DFT results

* orthorhombic barium platinum gold oxide Ba5PtAu2O [Cmc21]: DFT (r2SCAN) electrons per atom (filled shells, Ba 5p) 5.9, band centre from the Fermi level (filled shells, Ba 5p) -14.05 eV, electrons per atom (filled shells, Pt 5d) 9.5, band centre from the Fermi level (filled shells, Pt 5d) -2.91 eV, electrons per atom (filled shells, Au 5d) 9.9, band centre from the Fermi level (filled shells, Au 5d) -4.46 eV
* monoclinic Cu2AgAu6 intermetallic [C2/m]: DFT (r2SCAN) electrons per atom (filled shells, Cu 3d) 9.8, band centre from the Fermi level (filled shells, Cu 3d) -2.33 eV, electrons per atom (filled shells, Ag 4d) 9.9, band centre from the Fermi level (filled shells, Ag 4d) -4.76 eV, electrons per atom (filled shells, Au 5d) 9.8, band centre from the Fermi level (filled shells, Au 5d) -4.50 eV
* tetragonal Co2ZnGa2 intermetallic [P4/mbm]: DFT (r2SCAN) electrons per atom (filled shells, Ga 4p) 2.6, band centre from the Fermi level (filled shells, Ga 4p) -4.12 eV
* LiEuP4O12 [C2/c]: DFT (r2SCAN) electrons per atom (filled shells, Eu 5d) 1.1, band centre from the valence band top (filled shells, Eu 5d) -3.36 eV, electrons per atom (filled shells, Eu 4f) 6.1, band centre from the valence band top (filled shells, Eu 4f) -0.71 eV, electrons per atom (filled shells, P 3p) 1.1, band centre from the valence band top (filled shells, P 3p) -5.57 eV
* Sr2Zn2O2TeSe [P3m1]: DFT (r2SCAN) electrons per atom (filled shells, Te 5p) 5.2, band centre from the valence band top (filled shells, Te 5p) -2.38 eV, electrons per atom (filled shells, Se 4p) 5.2, band centre from the valence band top (filled shells, Se 4p) -3.00 eV
* rhombohedral francium rubidium fluoride Fr5Rb3F8 [R-3m]: DFT (r2SCAN) electrons per atom (filled shells, Rb 4p) 6.0, band centre from the valence band top (filled shells, Rb 4p) -7.99 eV, electrons per atom (filled shells, F 2p) 5.8, band centre from the valence band top (filled shells, F 2p) -0.66 eV
* tetragonal Ti3CoNi2 intermetallic [P4/mmm]: DFT (r2SCAN) electrons per atom (filled shells, Ti 3d) 2.9, band centre from the Fermi level (filled shells, Ti 3d) -2.28 eV, electrons per atom (filled shells, Co 3d) 7.8, band centre from the Fermi level (filled shells, Co 3d) -2.67 eV, electrons per atom (filled shells, Ni 3d) 8.8, band centre from the Fermi level (filled shells, Ni 3d) -2.49 eV
* monoclinic sodium dysprosium iodide Na3DyI6 [C2]: r2SCAN+rVV10 electrons per atom (filled shells, Dy 5d) 1.8, electrons per atom (filled shells, I 5p) 5.5, band centre from the valence band top (filled shells, I 5p) -1.15 eV
* cubic strontium hafnium titanium oxide Sr2HfTiO6 [Fm-3m]: DFT (r2SCAN) electrons per atom (filled shells, Hf 5d) 1.8, band centre from the valence band top (filled shells, Hf 5d) -3.18 eV, electrons per atom (filled shells, Ti 3d) 2.0, band centre from the valence band top (filled shells, Ti 3d) -3.25 eV, electrons per atom (filled shells, O 2p) 5.1, band centre from the valence band top (filled shells, O 2p) -2.11 eV
* monoclinic CaMg5Sn6 intermetallic [C2/m]: DFT (r2SCAN) electrons per atom (filled shells, Sn 5s) 1.8, band centre from the Fermi level (filled shells, Sn 5s) -7.20 eV, electrons per atom (filled shells, Sn 5p) 3.4, band centre from the Fermi level (filled shells, Sn 5p) -2.60 eV
* monoclinic Tl5At3Br2 [C2/m]: r2SCAN+rVV10 electrons per atom (filled shells, Tl 6s) 2.0, band centre from the valence band top (filled shells, Tl 6s) -4.35 eV, electrons per atom (filled shells, Tl 6p) 0.9, electrons per atom (filled shells, At 6p) 5.1, band centre from the valence band top (filled shells, At 6p) -1.52 eV, electrons per atom (filled shells, Br 4p) 5.4
* triclinic ScCsH2As2O8 [P-1]: DFT (r2SCAN) electrons per atom (filled shells, Cs 5p) 6.0, band centre from the valence band top (filled shells, Cs 5p) -5.80 eV, electrons per atom (filled shells, Sc 3d) 1.1, band centre from the valence band top (filled shells, Sc 3d) -2.58 eV, electrons per atom (filled shells, H 1s) 0.3, band centre from the valence band top (filled shells, H 1s) -6.56 eV
* tetragonal ScTaPt6 intermetallic [P4/mmm]: DFT (r2SCAN) electrons per atom (filled shells, Sc 3d) 1.8, band centre from the Fermi level (filled shells, Sc 3d) -3.89 eV, electrons per atom (filled shells, Ta 5d) 3.7, band centre from the Fermi level (filled shells, Ta 5d) -4.72 eV, electrons per atom (filled shells, Pt 5d) 9.0, band centre from the Fermi level (filled shells, Pt 5d) -4.28 eV
* C32H20Cl4F6N4NiS2 [P-1]: r2SCAN+rVV10 electrons per atom (filled shells, N 2p) 3.6, band centre from the valence band top (filled shells, N 2p) -2.69 eV, electrons per atom (filled shells, H 1s) 0.7, band centre from the valence band top (filled shells, H 1s) -6.27 eV, electrons per atom (filled shells, Ni 3d) 8.6, band centre from the valence band top (filled shells, Ni 3d) -1.11 eV
* tetragonal VNi4Cu3 intermetallic [I4/mmm]: DFT (r2SCAN) electrons per atom (filled shells, V 3d) 3.9, band centre from the Fermi level (filled shells, V 3d) -2.69 eV, electrons per atom (filled shells, Ni 3d) 8.9, band centre from the Fermi level (filled shells, Ni 3d) -1.96 eV, electrons per atom (filled shells, Cu 3d) 9.7, band centre from the Fermi level (filled shells, Cu 3d) -3.07 eV
* La8PdAs3Te4 [R-3m]: r2SCAN+rVV10 electrons per atom (filled shells, La 5d) 2.0, electrons per atom (filled shells, La 4f) 0.2, band centre from the Fermi level (filled shells, La 4f) -2.27 eV, electrons per atom (filled shells, Pd 4d) 9.2, band centre from the Fermi level (filled shells, Pd 4d) -3.41 eV, electrons per atom (filled shells, As 4s) 1.5